DFT results

Task: estimate the HSE03 result for the Mg-Sc-Ir compound MgSc2Ir in P4/mmm (remark: doubtful).
Answer: ⟨v_F⟩ 4.880 10⁵ m/s

Task: estimate the LDA result for the Ti-Sn compound Ti3Sn in Pm-3m (remark: doubtful).
Answer: ⟨v_F⟩ 2.004 10⁵ m/s